Task: estimate the LDA result for TiHf2VO8 [C222] (+2% biaxial strain in the (100) plane).
Answer: density of states within about 0.4 eV of the Fermi energy 0.298 states/eV per atom, spin polarisation of the electronic states near the Fermi level 83.41 % and largest atomic spin magnetic moment 0.886 μ_B